Tl2CdGeO4 (I-4) by PBEsol -> volume of the unit cell (Z = 2) 273.8 Å³, volume per atom 17.11 Å³
intermetallic Li2PdAl (#216) by LDA -> volume of the conventional unit cell (16 atoms) 213.3 Å³
Al5In3 (Amm2) by PET-MAD-S 1.6 (machine-learned potential) (remark: doubtful: it relaxed to a cell whose proportions differ from the given one's by over 8%) -> volume of the conventional unit cell 345.1 Å³, number of formula units Z 2, volume per atom 21.57 Å³
D023 ZrAl3 (#139) by PBE -> unit cell volume 279.2 Å³, number of atoms in the cell 16
PtNi3Si4 (platinum nickel silicide) (#26) by SevenNet-l3i5 (machine-learned potential) -> volume of the conventional unit cell (16 atoms) 205.7 Å³, volume per atom 12.86 Å³
InGaSe2 (indium gallium selenide) (#187) by PET-OMat-S+D3(BJ) (machine-learned potential) -> cell volume V 214.4 Å³, number of formula units Z 2, volume per atom 26.81 Å³
α-AlF3 by SevenNet-l3i5 (machine-learned potential) -> unit cell volume (hexagonal axes, Z = 6) 277.1 Å³, volume per atom 11.55 Å³
Hf2PtS5Se (P3m1) by r2SCAN+D3(BJ) -> cell volume V 193.6 Å³, number of atoms in the cell 9, volume per atom 21.51 Å³
C1 S3 Sc4 (#65) by LDA -> volume of the unit cell (Z = 2) 249.1 Å³, volume per atom 15.57 Å³
Mn2OsSi (Pmmm) by PBEsol (remark: doubtful) -> unit cell volume (Z = 1) 47.76 Å³
NbPtSi (niobium platinum silicide) (#62) by PBEsol -> volume of the unit cell 179.6 Å³, number of atoms in the cell 12, volume per atom 14.97 Å³
Sr2CrMoO6 (strontium chromium molybdenum oxide) (#87) by r2SCAN -> conventional cell volume 238.8 Å³, number of formula units Z 2